Computed values

PBE run on PbF2 (plumbous fluoride) (space group P4/nmm) finished: total spin moment per formula unit = 0.00 μB
mBEEF run on GaSmSe2 (space group Pm) (remark: another spin order may be lower) finished: net moment per formula unit = 5.40 μB
r²SCAN run on MgCuSi4O10 (space group P4/ncc) finished: magnetic moment = 1.00 μB/formula unit
mBEEF run on rhombohedral perovskite lanthanum orthochromite (remark: not the ground state) finished: total spin moment = 3.0 μB/formula unit
r2SCAN+U run on Rb3UF8 (space group I4/mmm) finished: total spin moment = 1.00 μB per formula unit
r²SCAN run on ScSrCl5 (space group P2_12_12_1) finished: total magnetic moment per formula unit = 0.00 μB
PW91 run on L10 GaMn (remark: other calculations of this phase find no net moment) finished: total spin moment = 2.47 μB per formula unit
r²SCAN run on ThGdCN (space group P4/mmm) (remark: the magnetic order is undecided) finished: total magnetic moment = 6.89 μB per formula unit
r2SCAN+rVV10 run on Rb4SiTe4 (space group P4_2/nmc) finished: total spin moment = 0.00 μB per formula unit
r2SCAN+rVV10 run on laurionite-type barium chloride hydroxide finished: net moment per formula unit = 0.00 μB
r²SCAN run on Pd15MnMg4 (space group P4/mmm) finished: total magnetic moment = 0.00 μB per formula unit
PBE run on MnAgCs2S4 (space group I-4) finished: magnetic moment = 2.0 μB per formula unit